Calculated properties

C$_{3}$BiH$_{9}$ in No. 2; r2SCAN+rVV10; field gradient Vzz (Bi): -59.9 ×10²¹ V/m²; field gradient's asymmetry (Bi): 0.13; quadrupole coupling size (Bi): 611 MHz; highest NQR line (Bi): 102 MHz
Pt$_{9}$SnSb$_{2}$ in No. 10; r2SCAN meta-GGA; plasma frequency: 2.66 eV; rms Fermi velocity: 3.13 ×10⁵ m/s; resistivity times mean free path: 23.3 ×10⁻¹⁶ Ω m²; lowest plasma frequency: 1.83 eV; highest plasma frequency: 3.14 eV; resistivity times mean free path along best axis: 16.6 ×10⁻¹⁶ Ω m²
ZnPd$_{2}$PtO$_{6}$ in No. 65; r2SCAN meta-GGA; mean Bader basin volume (Zn): 9.5 Å³; mean Bader basin volume (Pd): 11.5 Å³; mean Bader basin volume (Pt): 16.4 Å³; mean Bader basin volume (O): 10.3 Å³
MnRh$_{5}$ in No. 65; r2SCAN meta-GGA (remark: doubtful: it includes the strain energy of another functional's geometry); energy of formation: -0.13 eV/atom
CsBO$_{2}$ in No. 167; r2SCAN meta-GGA; quadrupole coupling size (B): 2.39 MHz; highest NQR line (B): 1.31 MHz
La$_{2}$GeO$_{4}$(CO$_{3}$) in No. 2, T = 600 K; r2SCAN meta-GGA; lattice thermal conductivity: 1.4 W/(m K); isotopically pure lattice thermal conductivity: 1.4 W/(m K); lattice thermal conductivity in 100 nm grains: 1.3 W/(m K); lattice thermal diffusivity: 0.50 mm²/s; isochoric heat capacity: 2.74 MJ/(m³ K); heat capacity weighted anharmonic linewidth percent of frequency: 5.6
ZnIn$_{2}$ in No. 140; HSE06 hybrid DFT; lowest optical phonon at the zone centre (negative if imaginary): 51.34 cm⁻¹
BaAg5 in P6/mmm; r2SCAN+rVV10; elongation of the equilibrium shape: 1.12; flatness of the equilibrium shape: 1; share of the equilibrium shape on its main form of face: 41 %; mean surface energy of the equilibrium shape: 0.91 J/m²; formation energy of a 5 nm particle: 0.009 eV per atom; sphericity of the equilibrium shape: 0.97
Cu3ZnAl2 in P4/mmm; GAM; lowest optical phonon at the zone centre (negative if imaginary): 125.0 cm⁻¹
Ni$_{9}$Sn in No. 164; r2SCAN meta-GGA; shear modulus: 85 GPa; Young's modulus: 223 GPa
SnSb$_{4}$Se$_{7}$ in No. 164; r2SCAN+rVV10; mean electron mass: 0.20 m_e
Cu3ZnCo4O12 in Im-3; HSE06 hybrid DFT; computed band gap: 0.00 eV